DFT results

K3YF6 (P21/c) was studied in revTPSS, where its volume of the conventional unit cell equals 385.2 Å³ and its number of atoms in the cell equals 20.
Within r2SCAN meta-GGA, cubic AcNiAl (P213) is found to have a volume of the conventional unit cell (12 atoms) of 280.8 Å³.
Within r2SCAN meta-GGA, Ti2WCo3AlGe2 (Pm) (remark: doubtful) is found to have a volume of the conventional unit cell of 121.4 Å³ and a number of formula units Z of 1.
Within rev-vdW-DF2, monoclinic indium monoselenide (C2/m) is found to have a volume of the conventional unit cell (8 atoms) of 214.8 Å³.